Calculated properties

Formula & Symmetry & Functional & Result \\
\hline
UTi2O6 & C2/m & MACE-MPA-0 (machine-learned potential) & cell volume V (18 atoms) 229.6 Å³ \\
SiGeC$_2$ & Pmn2$_1$, orthorhombic & PET-OMat-S (machine-learned potential) & cell volume V 94.71 Å³; number of formula units Z 2 \\
calcium cobalt oxide CaCo$_2$O$_4$ & P2$_1$/m, monoclinic & r²SCAN & cell volume V 149.1 Å³; number of formula units Z 2 \\
vanadium iridium silicide VIrSi & P$\bar{6}$2m, hexagonal & GGA-PBEsol & cell volume V (Z = 3) 122.8 Å³ \\